Simulation summary

Crystal & Space group & Functional & Remark & Net moment [μB/formula unit] \\
\hline
BaLaPd$_{2}$As$_{2}$ & P$\bar{3}$m1, No. 164 & r2SCAN meta-GGA & - & 0.00 \\
Ti5Re4Hg3 & P4/mmm & r2SCAN+rVV10 & - & 0.00 \\
Li$_{4}$Mn$_{5}$Sb$_{3}$O$_{16}$ & Cm, No. 8 & PBE+U & another spin order may be lower & 22.01 \\
TiAlGe & P4/nmm & r2SCAN meta-GGA & - & 0.00 \\
Ni$_{12}$Ga$_{6}$Si & R$\bar{3}$, No. 148 & r2SCAN meta-GGA & - & 0.00 \\
CeU$_{3}$O$_{8}$ & Cmmm, No. 65 & HSE06 hybrid DFT & the magnetic order is undecided & 6.0 \\
Y5Si3 & I4/mcm & r2SCAN meta-GGA & - & 0.74 \\
CoCu & Pm-3m & revTPSS & another spin order may be lower & 1.60 \\
KTlCr$_{2}$F$_{6}$ & Fm$\bar{3}$m, No. 225 & r2SCAN meta-GGA & another spin order may be lower & 8.0 \\
PdCu5Al2 & P4/mmm & r2SCAN meta-GGA & - & 0.00 \\
CrCoP & P$\bar{6}$2m, No. 189 & r2SCAN meta-GGA & - & 0.00 \\
TlP$_{6}$I & C2, No. 5 & r2SCAN+rVV10 & - & 0.00 \\
Ba$_{2}$LaBiO$_{6}$ & C2/m, No. 12 & r2SCAN meta-GGA & - & 0.00 \\
Ta$_{3}$Si$_{2}$ & P4/mbm, No. 127 & r2SCAN meta-GGA & - & 0.00 \\
TlCrPuO$_{6}$ & P$\bar{3}$1c, No. 163 & r2SCAN+U & - & 5.00 \\
alpha-CdSO4 & Pmn21 & r2SCAN meta-GGA & - & 0.00 \\